{"compound": "ScRu2Si2", "space_group": "I4/mmm, #139", "method": "r²SCAN", "unit cell volume [Å³]": 156.7, "number of formula units Z": 2}
{"compound": "CdI2-type iron(II) bromide", "space_group": "P-3m1, #164", "method": "rev-vdW-DF2", "unit cell volume (Z = 1) [Å³]": 72.64, "volume per atom [Å³]": 24.21}
{"compound": "Ni2SnSb", "space_group": "P-6m2, #187", "method": "WC", "unit cell volume [Å³]": 67.30, "number of formula units Z": 1}
{"compound": "gold", "method": "PBEsol", "unit cell volume [Å³]": 67.94, "number of atoms in the cell": 4}